crystal, space group, case, functional, remark, result
TiFe6Ge6, P6/mmm, "(0001) surface, ending in half a plane of Ge over Ge", r²SCAN, -, surface energy 1.36 J/m²
VAgCaO4, "Pnma, No. 62", holes, HSE06+SOC, -, highest power factor over relaxation time (300 K) 23 ×10¹⁰ W/(m K² s); highest power factor over relaxation time (600 K) 41 ×10¹⁰ W/(m K² s); highest power factor over relaxation time (900 K) 49 ×10¹⁰ W/(m K² s)
Ir3NiY2, "R-3m, No. 166", -, r²SCAN, -, field gradient Vzz (Y) -0.66 ×10²¹ V/m²; field gradient's asymmetry (Y) 0.00; field gradient Vzz (Ni) -0.93 ×10²¹ V/m²; field gradient's asymmetry (Ni) 0.00; quadrupole coupling size (Ni) 3.63 MHz; highest NQR line (Ni) 1.81 MHz
Ti9CsSb6Te6, "P-31m, No. 162", -, r2SCAN+rVV10, -, shear modulus 13 GPa; Young's modulus 35 GPa
InPdGe, "F-43m, No. 216", -, r²SCAN, -, calculated band gap 0.00 eV
orthorhombic PtSi(100)/orthorhombic KAs(001), -, -, r2SCAN+rVV10, this method failed a lab check: work of separation, work of separation 0.93 J/m²
lanthanum fluorosulfide (LaSF), "Pnma, No. 62", -, r²SCAN, -, electron mass (along c) 1.4 m_e; electron mass (along b) 1.8 m_e; electron mass (along a) 2.7 m_e
Mg4Ni2In3, C2/m, -, r²SCAN, -, elastic constant (C11) 98.7 GPa; elastic constant (C12) 47.4 GPa; elastic constant (C13) 35.8 GPa; elastic constant (C22) 131 GPa; elastic constant (C23) 55.1 GPa; elastic constant (C33) 97.3 GPa
Co2GdSi2, "I4/mmm, No. 139", "(103) face, Co termination above Si", r²SCAN, -, surface energy 1.74 J/m²
LaAg2Ti2NbO9, Fmmm, -, r2SCANh, -, calculated least direct gap 2.69 eV; calculated band gap with spin-orbit coupling 2.62 eV; density 6.48 g/cm³; energy above competing phases 24 meV/atom
AlCo2La2, "C2/c, No. 15", -, r²SCAN, -, largest spin moment within a sphere 1.08 μB; best other order less best altermagnet -11 meV per magnetic atom
Ti3La2O9, "C2/m, No. 12", "(11-1) face, a half layer of O termination above LaTi2O2, 4 O and La2Ti2O2, from the bulk band edges", r²SCAN, -, surface electron affinity 4.40 eV
Ga16Ge7CS8, "I-4, No. 82", -, r2SCANh, -, calculated band gap 1.56 eV
InAu2Pd, "P4/mmm, No. 123", -, vdW-DF-C09, -, lowest optical phonon at the zone centre (negative if imaginary) 80.63 cm⁻¹
AgIn3P2Se2, P-4m2, -, r2SCAN+rVV10, -, highest mode slope 6.0 cm-1/GPa; highest mode Gruneisen parameter 1.13; least Gruneisen parameter of modes from 50 cm-1 -1.1; bulk modulus 62 GPa
BaPdS2O8, "C2/m, No. 12", -, r²SCAN, -, rms displacement along one axis at 298 K (Ba) 0.122 Å; rms displacement along one axis at 298 K (Pd) 0.106 Å; rms displacement along one axis at 298 K (S) 0.117 Å; rms displacement along one axis at 298 K (O) 0.153 Å
CaSr2BaSb2O, "I4mm, No. 107", -, r2SCAN+SOC, "The undoped crystal's own electrons and holes change the coefficient by 10 μV/K or more up to 10¹⁸ per cm³ at 900 K, and the second set's often at heavier doping and lower temperature too. Those values hang on the gap, and on giving electrons and holes the same relaxation time. r2SCAN usually makes a gap too narrow. HSE06 gives these bands a gap of 1.27 eV", undoped Seebeck coefficient with scattering by density of states (600 K) -584 μV/K; undoped Seebeck coefficient with scattering by density of states (900 K) -426 μV/K
MnTlLi2Br6, "R-3, No. 148", -, r2SCAN+U+rVV10, -, mean field temperature 18 K; Curie Weiss temperature -39 K
TaFeOsAl, F-43m, -, r²SCAN, -, electron density of states mass 0.60 m_e; effective density of conduction states at 300 K 1.2e+19 per cm³; distance to the next conduction band 0.26 eV; hole mass 0.55 m_e; hole density of states mass 1.1 m_e; effective density of valence states at 300 K 2.8e+19 per cm³
MnPd6Au, P4/mmm, -, r²SCAN, -, shear modulus 51.1 GPa; Young's modulus 139 GPa; Poisson ratio 0.36; density 12.1 g/cm³; hydrostatic bulk modulus 169 GPa; universal anisotropy index 1.1
La2Cu2Si3, Cmcm, -, r²SCAN, -, permittivity at 633 nm (ε1) 7.4; permittivity at 633 nm (ε2) 24
ZnPd2In, Fm-3m, -, HSE06, -, calculated band gap 0.00 eV
Hf2CoCuSn2, P3m1, -, r²SCAN, -, calculated band gap 0.00 eV
hexagonal WSe2(0001)/trigonal TiS2(0001), -, -, r2SCAN+rVV10, -, work of separation 0.38 J/m²; shortest distance across 3.51 Å; interface dipole -1.05 eV